Simulation summary

Q: What does PBEsol give for tetragonal AlNbRh2 (P4/mmm, #123)?
A: The E_form is -0.79 eV/atom.

Q: What does r2SCAN give for rhombohedral CoNi2O6W (R3, #146)?
A: The E_form is -1.60 eV/atom.

Task: estimate the optB88-vdW result for half-Heusler lithium zinc arsenide.
Answer: E_form -0.54 eV/atom

Q: What does r2SCAN give for tetragonal Nd2O3 (neodymia) (P4/mbm, #127)?
A: The E_form is -3.31 eV/atom.
Measurements on Nd2O3 (P-3m1) find a formation enthalpy of -435 kcal/mol (298 K).

Q: What does r²SCAN+rVV10 give for TlAs (P212121)?
A: The E_form is 0.02 eV/atom.

Q: What does PBEsol give for cubic AgCuSn (F-43m, #216)?
A: The E_form is 0.04 eV/atom.

Q: What does r2SCAN give for WFeP (Pnma) (no spin)?
A: The E_form is -0.28 eV/atom.

Task: estimate the r2SCAN result for trigonal Hg9Te8 (P3m1, #156).
Answer: E_form -0.14 eV/atom

Task: estimate the r2SCAN result for hexagonal AsRu7 (P-6m2, #187).
Answer: E_form 0.14 eV/atom

Task: estimate the r²SCAN+rVV10 result for trigonal Bi2LiNa2Nd (P3m1, #156).
Answer: E_form -0.74 eV/atom

Q: What does r2SCAN give for NiBe4Al (R-3m)?
A: The E_form is -0.26 eV/atom.

Task: estimate the r²SCAN+U+rVV10 result for CsMoCl4 (C2/m).
Answer: E_form -1.61 eV/atom

Task: estimate the r²SCAN+rVV10 result for monoclinic ClF2Li (C2/c, #15).
Answer: E_form -1.79 eV/atom

Task: estimate the PBE result for monoclinic Bi2SSb2SeTe4 (Cm, #8) (remark: doubtful: it includes the strain energy of another functional's geometry).
Answer: E_form -0.22 eV/atom

Task: estimate the r²SCAN+U result for triclinic Co2Cs3O5 (P1, #1).
Answer: E_form -1.36 eV/atom

Q: What does r²SCANh give for fluorite-type rhodium dihydride?
A: The E_form is -0.04 eV/atom.

Q: What does PBEsol give for cubic BiPtRb (P213, #198)?
A: The E_form is -0.24 eV/atom.

Task: estimate the LDA result for trigonal As2Cd2Sr (P-3m1, #164).
Answer: E_form -0.63 eV/atom

Q: What does r²SCAN+U give for monoclinic MnSeO3 (manganese(II) selenite) (P21/c, #14)?
A: The E_form is -1.45 eV/atom.
As measured, MnSeO3 (amorphous) has a formation enthalpy of -165.9 kcal/mol (298 K, solution calorimetry).

Q: What does r2SCAN give for orthorhombic BeF3Rb (P212121, #19)?
A: The E_form is -3.38 eV/atom.

Task: estimate the r2SCAN result for cubic F6HgK2 (Fm-3m, #225).
Answer: E_form -1.97 eV/atom

Task: estimate the PBE result for LiCu2P2 (I4/mmm).
Answer: E_form -0.34 eV/atom

Q: What does r2SCAN give for NdRe6Si2 (P4/mmm)?
A: The E_form is -0.32 eV/atom.

Q: What does r²SCAN+U give for monoclinic CoF6Fe (P2/c, #13)?
A: The E_form is -2.38 eV/atom.